Simulation summary

Compound; Space group; Theory; Remark; Result
PdIrZr6; No. 139; PET-OMat-S (machine-learned potential); -; conventional cell volume (16 atoms) 329.4 Å³
TaHf2CN2; No. 139; r2SCAN; -; "conventional cell volume 137.8 Å³; number of formula units Z 2; volume per atom 11.48 Å³"
BaZrGe3O9; P-6c2; r2SCAN; -; "conventional cell volume 438.5 Å³; number of formula units Z 2; volume per atom 15.66 Å³"
CaC2-type lutetium dicarbide; No. 139; PBEsol; -; conventional cell volume (Z = 2) 73.85 Å³
Ti3HfBa6O14; No. 38; MACE-MPA-0+D3(BJ) (machine-learned potential); -; "conventional cell volume 707.7 Å³; number of atoms in the cell 48"
ZrSnO4; P-4m2; PET-OMAD-S (machine-learned potential); -; "conventional cell volume 68.07 Å³; number of atoms in the cell 6"
Ca3SeC3; No. 187; vdW-DF3-opt2; -; conventional cell volume (Z = 1) 130.5 Å³
Pb2Mg4BaSi; No. 123; PET-MAD-S 1.6 (machine-learned potential); -; conventional cell volume (8 atoms) 217.3 Å³
Mn2SrAs2; No. 164; HSEsol; -; "conventional cell volume 115.5 Å³; number of formula units Z 1; volume per atom 23.09 Å³"
InS; R3m; r2SCAN+rVV10; -; "conventional cell volume (hexagonal axes, 12 atoms) 315.8 Å³; volume per atom 26.32 Å³"
BaLiSb; No. 194; r2SCAN; -; "conventional cell volume 192.8 Å³; number of formula units Z 2"
ZrBaN2; No. 33; r2SCAN; -; "conventional cell volume 322.2 Å³; number of formula units Z 4"
CaLuSe2; R-3m; r2SCAN; -; conventional cell volume (hexagonal axes, 12 atoms) 284.5 Å³
potassium metaniobate; No. 99; r2SCAN; -; "conventional cell volume (5 atoms) 64.89 Å³; volume per atom 12.98 Å³"
SnCd5S5Se; No. 8; PET-OMat-S+D3(BJ) (machine-learned potential); -; "conventional cell volume 621.4 Å³; number of atoms in the cell 24; volume per atom 25.89 Å³"
GeSn3S5Se3; No. 6; PBE+D3(BJ); -; "conventional cell volume 273.0 Å³; number of atoms in the cell 12"
W8CuY5O32; No. 5; r2SCAN; -; conventional cell volume (Z = 2) 1145 Å³
CrCo7; P4/mmm; MACE-MPA-0 (machine-learned potential); -; conventional cell volume (Z = 1) 87.00 Å³
Al4Co2CuRu; No. 139; PET-OMat-S (machine-learned potential); -; conventional cell volume (Z = 2) 199.9 Å³
Sr4YBi2AlO12; R-3; r2SCAN+rVV10; -; conventional cell volume (hexagonal axes, 60 atoms) 820.8 Å³
Bi3Zn4Ba2P; No. 21; PET-MAD-S 1.6 (machine-learned potential); doubtful: it relaxed to a cell whose proportions differ from the given one's by over 8%; conventional cell volume (20 atoms) 525.5 Å³
MoVF6; No. 148; r2SCAN; -; "conventional cell volume (hexagonal axes, Z = 3) 314.9 Å³; volume per atom 13.12 Å³"
Cs2PdAuO4; Amm2; SevenNet-l3i5 (machine-learned potential); -; "conventional cell volume 398.8 Å³; number of atoms in the cell 16; volume per atom 24.92 Å³"
Ga3InP3As; No. 156; GFN1-xTB (tight binding); -; "conventional cell volume 187.0 Å³; number of formula units Z 1"